DFT results

crystal & symmetry & functional & result \\
\hline
C13H16N6O & P-1 & HSE06 & calculated band gap 4.13 eV \\
Nb2SiSe4 & P21/c & r2SCAN with spin–orbit coupling & valence-band spin-splitting energy 0.00 meV; valence-band spin-splitting strength α_v 0.00 eV Å; energy separation of the spin-split conduction bands 0.00 meV; CB spin-splitting coefficient α 0.00 eV Å \\